Computed values

formula  symmetry  method  result
neptunium monosulfide  Fm$\bar{3}$m  HSE06 hybrid DFT  cell volume (8 atoms) 171.0 Å³
yttrium gallium oxide (YGaO$_{2}$)  R$\bar{3}$m  r2SCAN meta-GGA  volume of the conventional unit cell (hexagonal axes) 370.3 Å³; number of atoms in the cell 24; volume per atom 15.43 Å³
MgAg2SnSe4  I-42m  DFT (PBEsol)  unit cell volume (16 atoms) 428.0 Å³
AuLaOS  Cmme  DFT (PBEsol)  cell volume 300.4 Å³; number of atoms in the cell 16
CaAgTiNbO6  R3  r2SCAN meta-GGA  unit cell volume (hexagonal axes, Z = 3) 356.1 Å³
A-type yttria  -  r2SCAN meta-GGA  cell volume V (Z = 1) 67.71 Å³; volume per atom 13.54 Å³
ScB5P6  Amm2  GFN1-xTB (tight binding)  unit cell volume (24 atoms) 368.6 Å³
ScMgB4  Cmmm  r2SCAN meta-GGA  conventional cell volume (24 atoms) 238.6 Å³; volume per atom 9.940 Å³
intermetallic BaBi$_{2}$Pb  P4/mmm  PET-OMat-S (machine-learned potential)  conventional cell volume 138.4 Å³; number of formula units Z 1
zirconium titanate  Cmmm  rigid-ion Morse (force field)  unit cell volume (12 atoms) 139.4 Å³
rock salt scandium monosulfide  Fm$\bar{3}$m  PET-OMat-S (machine-learned potential)  unit-cell volume 142.4 Å³; number of atoms in the cell 8
Ba2WS5  P21/c  r2SCAN meta-GGA  unit-cell volume 1009 Å³; number of atoms in the cell 32
3C-gallium(III) phosphide  -  PET-OMat-S (machine-learned potential)  volume of the unit cell (Z = 4) 166.9 Å³
Lu3Zn2P3S2  R3m  r2SCAN+rVV10  cell volume (hexagonal axes) 613.8 Å³; number of atoms in the cell 30
In2SnSe  Pmn21  r2SCAN meta-GGA  cell volume V (Z = 2) 265.7 Å³
rubidium indium phosphide (Rb$_{2}$InP)  Amm2  r2SCAN+rVV10  cell volume V 296.2 Å³; number of formula units Z 2; volume per atom 37.02 Å³
intermetallic La$_{2}$Zn$_{5}$Al$_{3}$  P$\bar{4}$m2  r2SCAN+SOC  conventional cell volume (10 atoms) 199.0 Å³; volume per atom 19.90 Å³
hafnium tin sulfide (HfSnS$_{4}$)  P3m1  r2SCAN+rVV10  unit cell volume (6 atoms) 136.9 Å³
TaNi2  Fd-3m  r2SCAN+rVV10  volume of the conventional unit cell 299.9 Å³; number of formula units Z 8
Ga$_{2}$SSe$_{2}$  R3m  rVV10  unit-cell volume (hexagonal axes, Z = 3) 324.9 Å³
intermetallic ScZn$_{2}$  P6$_{3}$/mmc  r2SCAN meta-GGA  cell volume 198.2 Å³; number of formula units Z 4; volume per atom 16.52 Å³
NbSi$_{4}$C$_{5}$  R3m  DFT (PBEsol)  volume of the conventional unit cell (hexagonal axes) 331.6 Å³; number of formula units Z 3; volume per atom 11.05 Å³
intermetallic MgTiZn  P4/nmm  r2SCAN+SOC  conventional cell volume 104.9 Å³; number of formula units Z 2
calcium rhodium germanide (CaRhGe)  P2$_{1}$/c  r2SCAN meta-GGA  unit cell volume (Z = 4) 239.0 Å³; volume per atom 19.92 Å³
palladium aluminum selenide (PdAl$_{2}$Se$_{4}$)  I$\bar{4}$2m  HSE06 hybrid DFT  unit-cell volume (14 atoms) 331.2 Å³
thorium cobalt silicide (ThCoSi$_{3}$)  I4mm  r2SCAN+rVV10  unit-cell volume 162.1 Å³; number of formula units Z 2
Hg$_{4}$Mg$_{2}$S$_{2}$TeSe$_{3}$  Cm  MACE-MPA-0 (machine-learned potential)  unit cell volume (24 atoms) 703.8 Å³
Sc3Ni3LiZn2Al3  Imm2  r2SCAN+rVV10  unit cell volume (24 atoms) 346.3 Å³
tin cadmium mercury selenide (SnCdHgSe$_{3}$)  P3m1  PET-OMat-S (machine-learned potential)  unit-cell volume 198.2 Å³; number of atoms in the cell 6
erbium gold fluoride (Er$_{2}$Au$_{5}$F$_{21}$)  P$\bar{1}$  r2SCAN meta-GGA  unit cell volume (56 atoms) 821.5 Å³; volume per atom 14.67 Å³
CdSiN$_{2}$  I$\bar{4}$2d  r2SCAN meta-GGA  unit cell volume 188.2 Å³; number of atoms in the cell 16
Cs$_{2}$ClBr  Fm$\bar{3}$m  WC  volume of the unit cell 568.8 Å³; number of formula units Z 4